First-principles data

We ran the study of adsorption in HSE06 (starting from r²SCAN's structures) on the (01-12) surface of Sc5Ti3N8 [R-3m] (remark: on one of two sides that nearly tie) and found that its adsorption energy of O by HSE06 is 0.185 eV.